Calculations on Y2ZrIn2 in Immm with SevenNet-l3i5 (machine-learned potential) (remark: doubtful: it relaxed to a cell whose proportions differ from the given one's by over 8%) yield a unit-cell volume of 272.7 Å³ and a number of formula units Z of 2.

Calculations on Sr₂GeTe₂F₂ in P4̄m2 with GGA-PBEsol yield a unit-cell volume of 178.2 Å³ and a number of formula units Z of 1.

With r2SCAN meta-GGA, we obtain for SrAgLaIn in P4mm a unit-cell volume of 121.7 Å³ and a number of atoms in the cell of 4.

With GGA-PBEsol, we obtain for Sr₂La₂O₅ in Cmcm a unit-cell volume (Z = 4) of 614.5 Å³.

Calculations on TiIrGe in Pnma with r2SCAN meta-GGA yield a unit-cell volume (Z = 4) of 182.7 Å³.

With PET-OMAD-S (machine-learned potential), we obtain for ScAu in R3̄m a unit-cell volume (hexagonal axes) of 113.2 Å³ and a number of formula units Z of 3.

With GGA-PBEsol, we obtain for MoMn₂Pt in P4/mmm a unit-cell volume of 51.49 Å³ and a number of atoms in the cell of 4.

With r2SCAN meta-GGA, we obtain for Pd₆AuZn in C2/m a unit-cell volume (Z = 2) of 240.6 Å³.

With SevenNet-l3i5+D3(BJ) (machine-learned potential), we obtain for Li3AgCl4 in R-3m a unit-cell volume (hexagonal axes) of 414.7 Å³ and a number of formula units Z of 3.

Calculations on ZrSnS₂Te₂ in P3̄m1 with vdW-DF2 yield a unit-cell volume of 179.7 Å³ and a number of formula units Z of 1.

Calculations on W₅Cr in P4/mmm with PET-OMat-S (machine-learned potential) yield a unit-cell volume of 92.77 Å³, a number of formula units Z of 1 and a volume per atom of 15.46 Å³.

Calculations on ScMo5 in C2/m with GGA-PBEsol yield a unit-cell volume (Z = 2) of 190.2 Å³.

Calculations on Ag2Te2S in C2/m with PET-OMat-S (machine-learned potential) yield a unit-cell volume of 558.6 Å³ and a number of atoms in the cell of 20.

With r2SCAN meta-GGA, we obtain for LiCu₅Si₂ in Amm2 a unit-cell volume (Z = 2) of 187.0 Å³.

Calculations on cubic BaTiO3 in Pm-3m with DFT-LDA yield a unit-cell volume of 61.72 Å³ and a number of formula units Z of 1.

Calculations on PtSe₂O₆F₂ in P3̄ with r2SCAN+rVV10 yield a unit-cell volume of 157.7 Å³, a number of formula units Z of 1 and a volume per atom of 14.34 Å³.

Calculations on SrPtTeO₆ in P312 with HSE06 hybrid DFT yield a unit-cell volume of 127.5 Å³, a number of atoms in the cell of 9 and a volume per atom of 14.16 Å³.

Calculations on Mn₂AlGe in I4mm with HSE06 hybrid DFT yield a unit-cell volume (8 atoms) of 105.0 Å³ and a volume per atom of 13.13 Å³.

Calculations on Hf₂Co₇ in C2/m with MACE-MPA-0 (machine-learned potential) yield a unit-cell volume (Z = 2) of 232.5 Å³.

Calculations on Ba₂Pb₂HfZr₃O₁₂ in P4̄m2 with HSE06 hybrid DFT yield a unit-cell volume of 289.3 Å³ and a number of formula units Z of 1.

With BEEF-vdW, we obtain for PdCuBiSeS in Cmc2₁ a unit-cell volume of 442.6 Å³ and a number of formula units Z of 4.

With GGA-PBEsol, we obtain for ordered Cd₀.₅Zn₀.₅S₀.₇₅Se₀.₂₅ in P3m1 a unit-cell volume (8 atoms) of 181.0 Å³.

With PET-MAD-S 1.6 (machine-learned potential), we obtain for HfC in P63/mmc a unit-cell volume (4 atoms) of 52.94 Å³.

Calculations on PdGe₃ in Pmmn with PET-OMat-S (machine-learned potential) (remark: doubtful: it relaxed to a cell whose proportions differ from the given one's by over 8%) yield a unit-cell volume of 146.3 Å³ and a number of atoms in the cell of 8.